DFT (PBEsol) predicts that ZrN (P63/mmc, hexagonal) has a unit cell volume of 49.13 Å³ and a number of atoms in the cell of 4.
DFT (PBE) predicts that CoAl5 (P2/m) has a unit cell volume of 88.01 Å³ and a number of atoms in the cell of 6.
r2SCAN+rVV10 predicts that AuSbO (C2/c) has a unit cell volume of 448.3 Å³ and a number of atoms in the cell of 24.
r2SCAN meta-GGA predicts that PdZn2 (Cmcm, orthorhombic) has a unit cell volume of 167.4 Å³ and a number of atoms in the cell of 12.
DFT (PBEsol) gives rutile VO2 (P42/mnm) a unit cell volume (Z = 2) of 57.76 Å³.
BEEF-vdW gives CaAg5Ga (I-4m2, tetragonal) a unit cell volume of 288.7 Å³ and a number of formula units Z of 2.
SevenNet-l3i5+D3(BJ) (machine-learned potential) predicts that vacancy-ordered double perovskite Cs2PtI6 has a unit cell volume (Z = 4) of 1465 Å³.
MACE-MPA-0 (machine-learned potential) predicts that Mo2GaC (C2/m, monoclinic) has a unit cell volume (Z = 4) of 214.8 Å³.
DFT-LDA gives α-GaN a unit cell volume (Z = 2) of 44.21 Å³.
HSE06 hybrid DFT gives Ag2ZnBr2I2 (P1) a unit cell volume of 240.7 Å³ and a number of formula units Z of 1.
r2SCAN+rVV10 predicts that SnS3 (P-1, triclinic) has a unit cell volume of 1593 Å³, a number of atoms in the cell of 64 and a volume per atom of 24.89 Å³.
DFT (PBEsol) gives Sr2N2Cl (C2/c) a unit cell volume (20 atoms) of 384.8 Å³.
DFT (PBE) predicts that GaAl2PAs2 (P3m1, trigonal) has a unit cell volume (Z = 1) of 136.8 Å³.
PET-OMAD-S (machine-learned potential) predicts that SiC (Cc, monoclinic) has a unit cell volume of 257.0 Å³ and a number of formula units Z of 12.
r2SCAN+rVV10 gives Mo2NbTe6 (C2/m, monoclinic) a unit cell volume of 479.8 Å³ and a number of atoms in the cell of 18.
MACE-MPA-0+D3(BJ) (machine-learned potential) predicts that Cs6InAs3 (P21/m, monoclinic) has a unit cell volume (Z = 2) of 781.2 Å³.
r2SCAN+U gives Mn2Ta2O9 (C2/m) a unit cell volume (26 atoms) of 279.0 Å³.
DFT-LDA gives LaRhGe3 (I4mm, tetragonal) a unit cell volume of 189.7 Å³ and a number of atoms in the cell of 10.
PET-OMAD-S+D3(BJ) (machine-learned potential) predicts that HfZrPtS6 (P3m1, trigonal) has a unit cell volume (9 atoms) of 170.7 Å³.
PBEsol+D3(BJ) gives CdHg3Mg2O6 (P1, triclinic) a unit cell volume of 178.5 Å³ and a number of formula units Z of 1.
r2SCAN meta-GGA predicts that double perovskite Ca2TiSiO6 has a unit cell volume (40 atoms) of 407.2 Å³.
r2SCAN meta-GGA gives AgCu2Al (P-6m2, hexagonal) a unit cell volume of 64.12 Å³ and a number of atoms in the cell of 4.
PET-OMAD-S (machine-learned potential) predicts that MgHg4S5 (R3m, rhombohedral) has a unit cell volume (hexagonal axes) of 742.0 Å³ and a number of atoms in the cell of 30.
MACE-MPA-0 (machine-learned potential) gives GaAlNSb (Pmm2) (remark: doubtful: it relaxed to a cell whose proportions differ from the given one's by over 8%) a unit cell volume (Z = 1) of 73.98 Å³.